Crystal & Space group & System & Functional & Result \\
\hline
VAlO₄ & No. 2 & T = 300 K & DFT (r2SCAN) & ω at 50% κ_ph accumulation (100 nm grains) 89 cm⁻¹; ω at 90% κ_ph accumulation (100 nm grains) 275 cm⁻¹ \\
Cs3Tb2DyS6 & C2/m & interstitial H, in the growth that favours it most & r2SCAN+rVV10 with HSE06 band edges & E_f(q = +1, E_F = E_VBM) -0.01 eV; E_f(q = -1, E_F = E_VBM) 4.01 eV \\
CuPdTe3 & P21/m & - & r2SCAN+rVV10 & spectral extent of optical hyperbolicity 0.00 eV; absorptive part ε_2 of the interband dielectric function averaged from 800 to 2500 nm 48 \\
IrNb₈ & No. 139 & - & DFT (r2SCAN) & theoretical E_gap 0.00 eV \\